Calculated properties

GGA-PBEsol run on trigonal Hf₂N₃Nb in P3̄m1, No. 164 finished: volume of the conventional unit cell (Z = 1) = 66.66 Å³